Computed values

When NiPdPtGa (Pmmm) is calculated with r²SCAN, the stiffness coefficient c44 is 106 GPa, the stiffness coefficient c55 is 94.3 GPa and the stiffness coefficient c66 is 101 GPa.